First-principles data

Within r2SCAN, Mg$_2$Rh$_2$Zn$_3$ [C2/m] is found to have an E$_{hull}$ of 38 meV/atom, a cohesive energy of the solid of 3.07 eV/atom, a DOS at E$_F$ of 0.26 per eV per atom, an unrenormalized Sommerfeld coefficient γ$_0$ of 4.27 mJ/(mol K²) and a density of 7.28 g/cc.
Within r2SCAN, Ni$_2$PtZn$_2$ [C2/m] is found to have an E$_{hull}$ of 98 meV/atom, a cohesive energy of the solid of 3.85 eV/atom, a DOS at E$_F$ of 0.66 per eV per atom, an unrenormalized Sommerfeld coefficient γ$_0$ of 7.80 mJ/(mol K²), a density of 11.78 g/cc and a formation energy with SOC of -0.258 eV/atom.
BaNiCuGe [R3m] was studied in r2SCAN, where its E$_{hull}$ equals 110 meV/atom, its cohesive energy of the solid equals 3.92 eV/atom, its DOS at E$_F$ equals 0.42 per eV per atom, its unrenormalized Sommerfeld coefficient γ$_0$ equals 3.92 mJ/(mol K²) and its density equals 6.45 g/cc.
Li2AgUSe4 [P2/m] was studied in r2SCAN, where its E$_{hull}$ equals 35 meV/atom, its cohesive energy of the solid equals 3.85 eV/atom, its DOS at E$_F$ equals 0.42 per eV per atom, its unrenormalized Sommerfeld coefficient γ$_0$ equals 8.00 mJ/(mol K²), its density equals 6.35 g/cc and its formation energy with SOC equals -1.156 eV/atom.
PdAu$_2$Ga$_4$ [C2/m] was studied in r2SCAN, where its E$_{hull}$ equals 64 meV/atom, its cohesive energy of the solid equals 3.47 eV/atom, its DOS at E$_F$ equals 0.26 per eV per atom, its unrenormalized Sommerfeld coefficient γ$_0$ equals 4.34 mJ/(mol K²), its density equals 10.45 g/cc and its formation energy with SOC equals -0.293 eV/atom.
Within r2SCAN, Ba$_2$AuZn$_4$Ga$_3$ [P-4m2] is found to have an E$_{hull}$ of 57 meV/atom, a cohesive energy of the solid of 2.59 eV/atom, a DOS at E$_F$ of 0.39 per eV per atom, an unrenormalized Sommerfeld coefficient γ$_0$ of 9.2 mJ/(mol K²), a density of 7.07 g/cc and a formation energy with SOC of -0.403 eV/atom.
SrCu9Ge4 [I4/mcm] was studied in r2SCAN, where its E$_{hull}$ equals 0.0 meV/atom, its cohesive energy of the solid equals 3.91 eV/atom, its DOS at E$_F$ equals 0.18 per eV per atom, its unrenormalized Sommerfeld coefficient γ$_0$ equals 5.9 mJ/(mol K²) and its density equals 7.87 g/cc.
La$_2$Rh$_4$InSn$_3$ [P-4m2] was studied in r2SCAN, where its E$_{hull}$ equals 7 meV/atom, its cohesive energy of the solid equals 4.96 eV/atom, its DOS at E$_F$ equals 0.68 per eV per atom, its unrenormalized Sommerfeld coefficient γ$_0$ equals 16.1 mJ/(mol K²), its density equals 8.82 g/cc and its formation energy with SOC equals -0.784 eV/atom.
Within r2SCAN, Zr$_4$RuIr$_3$ [I4/mmm] is found to have an E$_{hull}$ of 82 meV/atom, a cohesive energy of the solid of 7.13 eV/atom, a DOS at E$_F$ of 0.59 per eV per atom, an unrenormalized Sommerfeld coefficient γ$_0$ of 11.12 mJ/(mol K²), a density of 12.15 g/cc and a formation energy with SOC of -0.822 eV/atom.
Within r2SCAN, Hf2IrGe2 [P4/mbm] is found to have an E$_{hull}$ of 37 meV/atom, a cohesive energy of the solid of 6.30 eV/atom, a DOS at E$_F$ of 0.50 per eV per atom, an unrenormalized Sommerfeld coefficient γ$_0$ of 5.90 mJ/(mol K²), a density of 13.5 g/cc and a formation energy with SOC of -0.770 eV/atom.
Y$_2$Fe$_4$RhB$_4$ [Fmmm] was studied in r2SCAN, where its E$_{hull}$ equals 72 meV/atom, its cohesive energy of the solid equals 5.60 eV/atom, its DOS at E$_F$ equals 0.38 per eV per atom, its unrenormalized Sommerfeld coefficient γ$_0$ equals 10.0 mJ/(mol K²) and its density equals 6.81 g/cc.
Ti4CP2 [Pbam] was studied in r2SCAN, where its E$_{hull}$ equals 56 meV/atom, its cohesive energy of the solid equals 5.88 eV/atom, its DOS at E$_F$ equals 0.71 per eV per atom, its unrenormalized Sommerfeld coefficient γ$_0$ equals 11.76 mJ/(mol K²) and its density equals 4.40 g/cc.